First-principles data

Formula	Symmetry	Method	Result
GdAt2Cl	C2/m	r2SCAN+rVV10	average Bader charge of Gd 1.90 e; average Bader charge of At -0.59 e; average Bader charge of Cl -0.72 e
La3CuZn2	P4/mmm	r²SCAN	average Bader charge of La 1.15 e; average Bader charge of Cu -1.25 e; average Bader charge of Zn -1.10 e
Rb2Li2PuO6	R-3m	r²SCAN	average Bader charge of Rb 0.87 e; average Bader charge of Li 0.90 e; average Bader charge of Pu 2.82 e; average Bader charge of O -1.06 e
TbNiZn	P-62m	r²SCAN	average Bader charge of Tb 1.41 e; average Bader charge of Ni -1.05 e; average Bader charge of Zn -0.35 e